Simulation summary

Crystal & Space group & Case & Theory & Remark & Result \\
\hline
SrSnF6 & R-3m, #166 & - & PBEsol & - & lowest zone-center optical phonon frequency (negative if imaginary) -57.68 cm⁻¹; mean clamped-ion dielectric constant 2.400; mean long-wavelength refractive index 1.549; optical anisotropy Δn (ne − no) 0.039 \\
CsCl-type PdIn & - & +0.8% uniaxial strain parallel to [110] & HSE06 & without LO-TO splitting & highest Γ-point phonon frequency 141 cm⁻¹ \\
GeSi3O8 & P3221 & Al on Si's site, site 6c at 0.23 0.5 0.68 & r²SCAN with HSE06 band edges & further charges may be stable & 300 K emission peak width (FWHM) for capture of a CBM electron by the 0 charge state 0.85 eV \\
La3GdCu2O8 & P4mm, #99 & - & r²SCAN & - & me* in the ab plane 0.52 m_e \\
La2Pt6AlB & I4mm & - & r²SCAN & - & imaginary part of the interband dielectric function at 0.5 eV 22; imaginary part of the interband dielectric function at 0.75 eV 36; imaginary part of the interband dielectric function at 1 eV 40; imaginary part of the interband dielectric function at 1.25 eV 38; imaginary part of the interband dielectric function at 1.5 eV 39; imaginary part of the interband dielectric function at 2 eV 21 \\
ZrMoS3Te & P3m1, #156 & - & rVV10 & - & lowest zone-center optical phonon frequency (negative if imaginary) 21.46 cm⁻¹ \\
amorphous Hf37Al33La30 oxide & - & - & r²SCAN+rVV10 & a learned potential made the glass & electronic dielectric constant 3.80; static dielectric constant ε0 18.3 \\
Ag2ZrTe3 (100) surface & C2/m, #12 & Ag-terminated, with Te beneath, from the bulk band edges & HSE06 & - & valence band maximum below the vacuum level 4.86 eV \\
UO2(SeO3) & P21/m & holes & HSE06 + spin-orbit coupling & - & S at carrier concentration 1e+18 cm⁻³ and T = 300 K 640 uV/K; S at carrier concentration 1e+19 cm⁻³ and T = 300 K 442 uV/K; S at carrier concentration 1e+20 cm⁻³ and T = 300 K 251 uV/K; S at carrier concentration 1e+21 cm⁻³ and T = 300 K 99 uV/K \\
Y4Ru3 & I-43m, #217 & - & r²SCAN & - & real part of the dielectric function at 633 nm 2.3; imaginary relative permittivity (2nk) at 633 nm 22 \\
ZnLa2N2 & I4/mmm, #139 & - & PBEsol & without LO-TO splitting & highest Γ-point phonon frequency 517 cm⁻¹ \\
Fe3CuO & Pm-3m, #221 & - & BEEF-vdW & - & elastic constant C44 52.26 GPa; largest on-site spin moment 2.389 Bohr magnetons; ν_VRH 0.308; speed of sound (longitudinal, polycrystalline) 5.809 km s⁻¹; polycrystalline transverse sound velocity 3.057 km s⁻¹; Debye temperature derived from elastic moduli 452.6 K \\
Ge2O & P-3m1, #164 & - & r²SCAN & - & calculated energy gap 0.00 eV \\
Mg2CdO3 & Cc & (010) surface, 5.0 Å film & r²SCAN+D3(BJ)-ATM & - & E_vac − E_CBM 3.24 eV \\
Au2SnSb & P4/mmm, #123 & - & r²SCAN & - & root-mean-square band velocity at EF 13.38 10⁵ m/s; ωp,a 9.52 eV; intraband plasma frequency for b-axis polarisation 9.52 eV; ωp,c 9.12 eV \\
HZO & Cmmm, #65 & under an applied pressure of 9 GPa & mTASK & - & calculated energy gap 5.33 eV \\